Within r²SCAN, quasi-harmonic to first order, at constant pressure, with the electrons' part, if any, Cs2CaCdF6 (Fm-3m) is found to have a r2SCAN isobaric heat capacity at 300 K of 234 J/(mol K). VW2Si6 (I4/mmm) was studied in PBEsol+DMFT, where its Sommerfeld coefficient γ equals 5.553 mJ/(mol K²). Within r2SCAN, intermetallic NbPd6Zn (P4/mmm) is found to have an energy above the hull (EAH) of 0.0 meV per atom, a cohesive energy (E_coh) of 4.52 eV/atom, a DOS at the Fermi level of 0.37 per eV per atom, a band-structure Sommerfeld coefficient γ_band of 7.04 mJ/(mol K²) and a ρ of 11.09 g/cm³. Within r2SCAN, Mg14CdZnO16 (P4/mmm) is found to have a vibrational contribution to the entropy at 50 K of 10 J/(mol K), a vibrational contribution to the entropy at 100 K of 64 J/(mol K), a vibrational contribution to the entropy at 200 K of 275 J/(mol K), a vibrational contribution to the entropy at 298 K of 490 J/(mol K), a vibrational contribution to the entropy at 600 K of 970 J/(mol K) and a vibrational contribution to the entropy at 1000 K of 1360 J/(mol K). intermetallic BaAgIn3 (Cmcm) was studied in r2SCAN, where its energy above the hull (EAH) equals 0.0 meV per atom, its cohesive energy (E_coh) equals 2.89 eV/atom, its DOS at the Fermi level equals 0.42 per eV per atom, its band-structure Sommerfeld coefficient γ_band equals 5.00 mJ/(mol K²) and its ρ equals 6.94 g/cm³. indium gallium zinc oxide (ZnInGaO4) (Cmcm) was studied in r2SCAN, where its Cv (T = 50 K) equals 23.1 J/(mol K), its Cv (T = 100 K) equals 58.8 J/(mol K), its Cv (T = 200 K) equals 108.5 J/(mol K), its Cv (T = 298 K) equals 135.1 J/(mol K), its Cv (T = 600 K) equals 162.4 J/(mol K) and its Cv (T = 1000 K) equals 170.1 J/(mol K). Within PET-OMAD-S (machine-learned potential), intermetallic WIr3 (Pm-3m) is found to have a lowest Γ-point phonon frequency excluding acoustic modes (imaginary reported as negative) of 110.1 cm⁻¹, a mean linear expansion coefficient α at 300 K of 7.199 10⁻⁶/K, a macroscopic Grüneisen parameter at 300 K of 2.667, a constant-pressure heat capacity at 300 K of 97.68 J/(mol K) and an absolute entropy at 298.15 K of 143.48 J/(mol K). Within r2SCAN, scandium tungsten silicide (Sc2W3Si4) (Pnma) is found to have an energy above the hull (EAH) of 0.0 meV per atom, a cohesive energy (E_coh) of 6.23 eV/atom, a DOS at the Fermi level of 0.30 per eV per atom, a band-structure Sommerfeld coefficient γ_band of 6.30 mJ/(mol K²), a ρ of 8.98 g/cm³ and a formation energy with SOC of -0.583 eV/atom.